DFT results

crystal, space group, case, theory, result
C2H8CdI2N4Se2, No. 14, -, HSE06+D3, density 3.183 g/cm³; mean distance to the nearest neighbour 1.405 Å; lattice constant a 10.68 Å; lattice constant b 7.707 Å; lattice constant c 15.53 Å; β of the conventional cell 91.52 °
AcYO2Se, No. 99, -, r²SCAN, hole mass (in the ab plane) 0.81 m_e; hole mass (along c) 5.0 m_e
NiPt, -, "(001) film, about 8 Å thick, with Fe for the outermost Ni", r²SCAN, density of states within about 0.2 eV of the Fermi level 0.753 states/eV per atom; spin polarisation near the Fermi level -59.46 %; largest spin moment on one atom 3.417 μB
C20H22F4O6S2, No. 5, -, HSE, calculated band gap 5.24 eV